* XA-type Fe2CoSi: optB88-vdW unit cell volume 175.7 Å³, number of formula units Z 4, volume per atom 10.98 Å³
* Na4HgP2 [R-3m]: DFT-PBEsol unit cell volume (hexagonal axes, Z = 3) 543.2 Å³
* RuB2 [Pmmn]: MACE-MPA-0 (machine-learned potential) unit cell volume (Z = 2) 53.34 Å³
* CuCdAlTe3 [Cm]: DFT-HSE06 unit cell volume (Z = 2) 359.6 Å³
* ordered Mg0.5Zn0.5Se [P-4m2]: DFT-r2SCAN unit cell volume 97.69 Å³, number of atoms in the cell 4
* In7P2As2Sb3 [R3m]: PBE0 unit cell volume (hexagonal axes) 1270 Å³, number of atoms in the cell 42
* ZnZr3N4 [I4/mmm]: DFT-r2SCAN unit cell volume (Z = 2) 187.1 Å³
* In2O [Pn-3m]: PET-OMat-S (machine-learned potential) unit cell volume 136.8 Å³, number of atoms in the cell 6, volume per atom 22.79 Å³
* MgTl2HfTe4 [I-42m]: PET-OMAD-S (machine-learned potential) unit cell volume 505.3 Å³, number of atoms in the cell 16
* alpha-USi2: SCAN unit cell volume 211.8 Å³, number of formula units Z 4, volume per atom 17.65 Å³
* Zn4TaNbN6 [Cm]: DFT-HSE06 unit cell volume 304.0 Å³, number of formula units Z 2
* Mn2Al9 [P21/c]: DFT-r2SCAN unit cell volume (Z = 2) 338.8 Å³
* Mg3Y3RhAgZn [P-6]: PET-MAD-S 1.6 (machine-learned potential) unit cell volume 202.4 Å³, number of atoms in the cell 9
* In [Fm-3m]: DFT-PBE unit cell volume (4 atoms) 110.2 Å³
* Rh2Pt2Cu [C2/m]: DFT-r2SCAN unit cell volume (Z = 2) 139.7 Å³, volume per atom 13.97 Å³
* SrMn3HfN5 [Cmcm]: DFT-r2SCAN unit cell volume (40 atoms) 512.0 Å³, volume per atom 12.80 Å³
* Zr2CN [Pm]: DFT-r2SCAN unit cell volume 201.2 Å³, number of formula units Z 4
* NaLiS [Pnma]: DFT-r2SCAN unit cell volume (12 atoms) 204.1 Å³
* Y4Ti3O12 [R-3]: DFT-HSE06 unit cell volume (hexagonal axes) 640.3 Å³, number of atoms in the cell 57
* SrO [P63/mmc]: PET-OMAD-S (machine-learned potential) unit cell volume 79.34 Å³, number of atoms in the cell 4
* TaN [P63/mmc]: PET-MAD-S 1.6 (machine-learned potential) unit cell volume 42.48 Å³, number of atoms in the cell 4
* ordered Al0.25In0.75S [Pm-3m]: PET-OMat-S (machine-learned potential) unit cell volume (8 atoms) 174.5 Å³
* InGa3P2As2 [R3m]: DFT-PBEsol unit cell volume (hexagonal axes) 543.6 Å³, number of formula units Z 3
* Tl5YTe4 [C2/m]: r2SCAN+rVV10 unit cell volume 687.6 Å³, number of formula units Z 2